First-principles data

compound; case; theory; result
Be in place of Al, Ga or In at the interface of In0.5Al0.5P on In0.5Ga0.5P(001); 0.78×10¹⁴ per cm²; r²SCAN; "segregation energy (from the interior of In0.5Ga0.5P) 0.03 eV; segregation energy (from the interior of In0.5Al0.5P) -0.19 eV"
Sc incorporated on Al or Ga sites at the Al0.5Ga0.5As/GaAs(001) heterojunction interface; 1.56×10¹⁴/cm²; HSE; "segregation energy (from the interior of GaAs) -0.09 eV; segregation energy (from the interior of Al0.5Ga0.5As) 0.03 eV; partition energy (inside Al0.5Ga0.5As less inside GaAs) -0.12 eV; shift of the band offsets (Al0.5Ga0.5As less GaAs) 0.02 eV"